formula & space group & method & result \\
\hline
Y3In5 & No. 63 & PBEsol, quasi-harmonic to first order & PBEsol mean coefficient of linear thermal expansion (CLTE) between 300 and 1000 K 14.8 ppm/K; mean linear thermal expansivity at 300 K calculated with the PBEsol functional 14.4 ppm/K; thermodynamic Gruneisen parameter γ_th from PBEsol at T = 300 K 1.69; (∂P/∂T)_V at 300 K from PBEsol 2.78 MPa/K \\
antiperovskite Nd3PbN & Pm-3m & PBEsol, quasi-harmonic to first order & PBEsol mean coefficient of linear thermal expansion (CLTE) between 300 and 1000 K 9.9 ppm/K; mean linear thermal expansivity at 300 K calculated with the PBEsol functional 9.2 ppm/K; thermodynamic Gruneisen parameter γ_th from PBEsol at T = 300 K 1.41; (∂P/∂T)_V at 300 K from PBEsol 2.27 MPa/K \\
Heusler Ni2HfAl & - & PBEsol, quasi-harmonic to first order & PBEsol mean coefficient of linear thermal expansion (CLTE) between 300 and 1000 K 11.4 ppm/K; mean linear thermal expansivity at 300 K calculated with the PBEsol functional 10.8 ppm/K; thermodynamic Gruneisen parameter γ_th from PBEsol at T = 300 K 1.92 \\
PrPdP & P63/mmc & PBEsol, quasi-harmonic to first order & PBEsol mean coefficient of linear thermal expansion (CLTE) between 300 and 1000 K 10.2 ppm/K; mean linear thermal expansivity at 300 K calculated with the PBEsol functional 9.7 ppm/K; thermodynamic Gruneisen parameter γ_th from PBEsol at T = 300 K 1.68; (∂P/∂T)_V at 300 K from PBEsol 3.30 MPa/K \\